1. tetragonal manganese tetrafluoride (I4$_1$md): r²SCAN+U energy above hull 0.0 meV/atom, density 3.81 g/cm³
2. rhombohedral Mn$_2$HfTiO$_6$ (R3): r²SCAN+U energy above hull 36 meV/atom, density 6.31 g/cm³, formation energy with spin-orbit coupling -2.947 eV/atom